Task: estimate the r²SCAN+U, with HSE06's ε∞ result for melilite-type CoBa₂Si₂O₇.
Answer: maximum electromechanical coupling coefficient k_t² 0.0 %, maximum longitudinal piezoelectric voltage coefficient 3.9 mV m/N, highest thin-film figure of merit for energy harvesting (e31,f²/ε) 0.1 GPa and k²_max (thickness-shear mode) 0.1 %

Task: estimate the hybrid DFT (HSE06) result for a Fe_Cu center in monoclinic Al₂GaCu₃Se₆ [C2, monoclinic] (Wyckoff site 2a, x = 0, y = 0, z = 0).
Answer: E(+/0) - E_VBM 1.16 eV and E_CBM - E(+/0) 0.75 eV

Experiment gives AlBeNa4Si4O12Cl (I-4) a density of 2.28 g/cm³ (tugtupite).
Q: What does DFT (r2SCAN) give for tugtupite (AlBeNa₄Si₄O₁₂Cl)?
A: The energy above the hull (EAH) is 0.0 meV atom⁻¹, the atomisation energy per atom is 5.70 eV atom⁻¹ and the crystallographic density D_x is 2.36 g cm⁻³.

Task: estimate the HSE06+D3 result for monoclinic In₂TeSe [Cm, monoclinic] (uniaxially strained by +1% along [010]).
Answer: calculated band gap E_g 1.13 eV